Calculated properties

PET-OMAD-S (machine-learned potential) run on GeTi (Pm3̄m) finished: unit-cell volume (2 atoms) = 31.30 Å³
r²SCAN run on W₂VTiN₂ (C2) finished: unit-cell volume (Z = 2) = 138.3 Å³, volume per atom = 11.53 Å³
PBE run on Ti₂NBr (Pmm2) finished: unit-cell volume (4 atoms) = 57.18 Å³
r2SCAN+rVV10 run on In₂NaKCl₈ (I4̄) finished: unit-cell volume (24 atoms) = 650.9 Å³